Calculated properties

Crystal	Method	Remark	Volume change vs. the unreacted elements [%]	Heat of formation (ΔH_form) [eV/atom]	Energy relative to competing phases [eV/atom]
co-substituted AuZn3 (Ag on 2/8 Au sites, In on 7/24 Zn sites)	DFT (r2SCAN)	it fails the test of stability	-0.476	-0.0748	0.089